Calculated properties

According to r²SCAN, PrNiSi2 [Cmcm] has an electric field gradient Vzz at Ni of -0.90 ×10²¹ V/m², a Ni-site field-gradient asymmetry parameter of 0.88, a magnitude of e²qQ/h at the Ni site of 3.54 MHz and a highest NQR transition frequency for Ni of 1.99 MHz. According to r²SCAN, orthorhombic YMgSi₃ [Cmcm] has an electric field gradient Vzz at Mg of -0.21 ×10²¹ V/m², a Mg-site field-gradient asymmetry parameter of 0.62, a magnitude of e²qQ/h at the Mg site of 1.03 MHz, a highest NQR transition frequency for Mg of 0.289 MHz, an electric field gradient Vzz at Y of 4.79 ×10²¹ V/m² and an Y-site field-gradient asymmetry parameter of 0.45. According to r²SCAN+rVV10, orthorhombic Rb₃PaS₄ [Cmmm] has an electric field gradient Vzz at Pa of 31.2 ×10²¹ V/m² and a Pa-site field-gradient asymmetry parameter of 0.97. At the r²SCAN+rVV10 level, triclinic C₁₀H₁₀Cl₂N₆O [P-1] shows an electric field gradient Vzz at O of -14.4 ×10²¹ V/m², an O-site field-gradient asymmetry parameter of 0.49, a magnitude of e²qQ/h at the O site of 8.94 MHz and a highest NQR transition frequency for O of 2.57 MHz. According to r²SCAN, monoclinic CdIr₂F₁₂ [C2/c] has an electric field gradient Vzz at Cd of 6.38 ×10²¹ V/m² and a Cd-site field-gradient asymmetry parameter of 0.38. According to r²SCAN, CePd2Ge [Pnma] has an electric field gradient Vzz at Pd of -8.26 ×10²¹ V/m², a Pd-site field-gradient asymmetry parameter of 0.85, a magnitude of e²qQ/h at the Pd site of 132 MHz, a highest NQR transition frequency for Pd of 35.7 MHz, an electric field gradient Vzz at Ge of 4.99 ×10²¹ V/m² and a Ge-site field-gradient asymmetry parameter of 0.99. According to r²SCAN, Ra3MgTaNbO9 [P3m1] has an electric field gradient Vzz at Mg of -0.103 ×10²¹ V/m², a Mg-site field-gradient asymmetry parameter of 0.00, a magnitude of e²qQ/h at the Mg site of 0.497 MHz, a highest NQR transition frequency for Mg of 0.149 MHz, an electric field gradient Vzz at Ta of 2.67 ×10²¹ V/m² and a Ta-site field-gradient asymmetry parameter of 0.00. According to r²SCAN, NbRh2Zn [Pmmn] has an electric field gradient Vzz at Zn of -1.45 ×10²¹ V/m², a Zn-site field-gradient asymmetry parameter of 0.43, a magnitude of e²qQ/h at the Zn site of 4.27 MHz and a highest NQR transition frequency for Zn of 1.24 MHz. At the r²SCAN level, ScTi2NiCu2Al3 [Amm2] shows an electric field gradient Vzz at Cu of -2.61 ×10²¹ V/m², a Cu-site field-gradient asymmetry parameter of 0.50, a magnitude of e²qQ/h at the Cu site of 13.9 MHz and a highest NQR transition frequency for Cu of 7.23 MHz. At the r²SCAN level, orthorhombic Ag₂Au₇Al₂ [Imm2] shows an electric field gradient Vzz at Al of -1.97 ×10²¹ V/m², an Al-site field-gradient asymmetry parameter of 0.16, a magnitude of e²qQ/h at the Al site of 6.97 MHz and a highest NQR transition frequency for Al of 2.08 MHz. According to r²SCAN, tetragonal Ca₂Ni₃CuGa₄ [P-4m2] has an electric field gradient Vzz at Ca of 0.61 ×10²¹ V/m², a Ca-site field-gradient asymmetry parameter of 0.48, a magnitude of e²qQ/h at the Ca site of 0.606 MHz, a highest NQR transition frequency for Ca of 0.127 MHz, an electric field gradient Vzz at Cu of 4.60 ×10²¹ V/m² and a Cu-site field-gradient asymmetry parameter of 0.00. At the r²SCAN level, rhombohedral Li₄CeY₃S₈ [R-3m] shows an electric field gradient Vzz at Y of 1.37 ×10²¹ V/m² and an Y-site field-gradient asymmetry parameter of 0.30. At the r²SCAN level, LaCuAsP [I4/mmm] shows an electric field gradient Vzz at P of 0.23 ×10²¹ V/m² and a P-site field-gradient asymmetry parameter of 0.00. At the r²SCAN level, Y8CN3S3 [R-3m] shows an electric field gradient Vzz at S of -1.55 ×10²¹ V/m², a S-site field-gradient asymmetry parameter of 0.45, a magnitude of e²qQ/h at the S site of 2.60 MHz and a highest NQR transition frequency for S of 1.34 MHz. At the r²SCAN level, tetragonal Li₂PbSiS₄ [I-42m] shows an electric field gradient Vzz at Si of -0.029 ×10²¹ V/m², a Si-site field-gradient asymmetry parameter of 0.00, an electric field gradient Vzz at S of 9.54 ×10²¹ V/m², a S-site field-gradient asymmetry parameter of 0.69, a magnitude of e²qQ/h at the S site of 16.0 MHz and a highest NQR transition frequency for S of 8.61 MHz. According to r²SCAN+rVV10, tetragonal Ca₂LaInN [P4/mmm] has an electric field gradient Vzz at N of -2.81 ×10²¹ V/m², a N-site field-gradient asymmetry parameter of 0.00, a magnitude of e²qQ/h at the N site of 1.39 MHz and a highest NQR transition frequency for N of 1.04 MHz. According to r²SCAN, tetragonal Nb₂Fe₅SiB₂ [P4/mbm] has an electric field gradient Vzz at Nb of 5.94 ×10²¹ V/m², a Nb-site field-gradient asymmetry parameter of 0.56, a magnitude of e²qQ/h at the Nb site of 45.9 MHz, a highest NQR transition frequency for Nb of 7.46 MHz, an electric field gradient Vzz at Si of 2.04 ×10²¹ V/m² and a Si-site field-gradient asymmetry parameter of 0.00. According to r²SCAN+U, orthorhombic SrCrF₅ [P2₁2₁2₁] has an electric field gradient Vzz at Sr of 2.13 ×10²¹ V/m², a Sr-site field-gradient asymmetry parameter of 0.62, a magnitude of e²qQ/h at the Sr site of 15.7 MHz, a highest NQR transition frequency for Sr of 2.53 MHz, an electric field gradient Vzz at Cr of -2.96 ×10²¹ V/m² and a Cr-site field-gradient asymmetry parameter of 0.06. At the r²SCAN level, YSc4Mg5 [P4/mmm] shows an electric field gradient Vzz at Y of -2.14 ×10²¹ V/m² and an Y-site field-gradient asymmetry parameter of 0.05. According to r²SCAN+rVV10, orthorhombic ScPoAt [Pmmn] has an electric field gradient Vzz at Sc of 1.61 ×10²¹ V/m², a Sc-site field-gradient asymmetry parameter of 0.46, a magnitude of e²qQ/h at the Sc site of 8.56 MHz, a highest NQR transition frequency for Sc of 1.79 MHz, an electric field gradient Vzz at Po of 9.58 ×10²¹ V/m² and a Po-site field-gradient asymmetry parameter of 0.19. According to r²SCAN+rVV10, monoclinic Ba₂ScCl₇ [P2₁/c] has an electric field gradient Vzz at Sc of -1.52 ×10²¹ V/m², a Sc-site field-gradient asymmetry parameter of 0.77, a magnitude of e²qQ/h at the Sc site of 8.10 MHz and a highest NQR transition frequency for Sc of 1.63 MHz. At the r²SCAN+rVV10 level, orthorhombic AgF₂ [Cmce] shows an electric field gradient Vzz at Ag of -12.6 ×10²¹ V/m², an Ag-site field-gradient asymmetry parameter of 0.11, an electric field gradient Vzz at F of 14.0 ×10²¹ V/m² and a F-site field-gradient asymmetry parameter of 0.38. At the r²SCAN level, Ti2CoAl3 [P63/mmc] shows an electric field gradient Vzz at Ti of 0.65 ×10²¹ V/m², a Ti-site field-gradient asymmetry parameter of 0.00, a magnitude of e²qQ/h at the Ti site of 3.87 MHz, a highest NQR transition frequency for Ti of 0.829 MHz, an electric field gradient Vzz at Co of -0.09 ×10²¹ V/m² and a Co-site field-gradient asymmetry parameter of 0.00. According to r²SCAN, tetragonal Dy₂FeGa₈ [P4/mmm] has an electric field gradient Vzz at Fe of 0.90 ×10²¹ V/m² and a Fe-site field-gradient asymmetry parameter of 0.00.